DFT results

crystal & symmetry & system & functional & remark & result \\
\hline
CaH2P2O7 & C2/c & C on O's site, site 4e at 0 0.53 0.25, in the growth that favours it most & r²SCAN with HSE06 band edges & further charges may be stable & ΔE$_f$(q = +1) with the Fermi energy at the VBM 3.18 eV; ΔE$_f$(q = 0) with the Fermi energy at the VBM 5.97 eV; ΔE$_f$(q = -1) with the Fermi energy at the VBM 9.13 eV \\
triclinic La$_4$Zr$_3$O$_{12}$ & P1 & O vacancy, Wyckoff position 1a (0.66, 0.49, 0.18) & HSE06 & - & charge-state transition level (+/2+) referenced to the VBM 4.13 eV; charge-state transition level (+/2+) under the CBM 1.34 eV; charge-state transition level (0/+) referenced to the VBM 4.42 eV; charge-state transition level (0/+) under the CBM 1.05 eV; charge-state transition level (-/0) referenced to the VBM 4.73 eV; charge-state transition level (-/0) under the CBM 0.74 eV \\
Pt3ZnB & R-3m & - & r2SCAN & - & volume 14.2 A^3/atom \\
β-Ga2O3 & C2/m & F on O's site next to interstitial O & HSE06 & F_O–O_i(-1) has rearranged away from the named sites & spin magnetic moment in the -1 charge state 0 μ_B \\
NbMnAl & P63/mmc & on the lattice of NbMnGa & LDA & - & total magnetic moment per atom 0.58 μ_B/atom \\
PN2H & P212121 & (100) surface, ending in H (out of NH) over N, N (out of NH) and P & r2SCAN & - & displacement of surface hydrogen atoms away from the middle of the slab 0.02 angstrom \\
trigonal ZrAu$_6$Al$_2$ & P-3m1 & - & r2SCAN & - & mean Bader charge on zirconium atoms 1.73 e; mean Bader charge on gold atoms -0.86 e; mean Bader charge on aluminum atoms 1.72 e \\
tetragonal Mg$_3$Ag$_7$In$_2$ & I4/mmm & - & r2SCAN & - & plasma frequency 7.31 eV; Fermi velocity v$_F$ (rms) 12.4 ×10⁵ m/s; resistivity–mean free path product (ρλ) 11.8 ×10⁻¹⁶ Ω m²; plasma frequency along the direction where it is lowest 6.60 eV; Drude plasma energy (maximum over directions) 7.63 eV; ρλ product along the best axis 10.7 ×10⁻¹⁶ Ω m² \\
rhombohedral ScTaP$_2$ & R-3m & - & PET-OMAD-S (machine-learned potential) & - & lowest zone-center optical phonon frequency (negative if imaginary) 146.7 cm⁻¹ \\
orthorhombic ordered Ga$_{0.5}$Al$_{0.5}$Bi & Aem2 & - & PBEsol & - & reflectance at 589 nm 40.26 %; n(589 nm) 3.527; k (589 nm) 1.767; n(193 nm) 0.674; k (193 nm) 1.996 \\
Li$_2$O (111) (antifluorite type) with a CuAu (101) overlayer & - & - & r²SCAN+rVV10 with HSE06 band edges & - & Φ$_{Bn}$ 5.19 eV \\
tetragonal RuRh$_2$Al$_3$ & P4/mmm & - & r2SCAN & - & density of states at the Fermi level 0.26 per eV per atom \\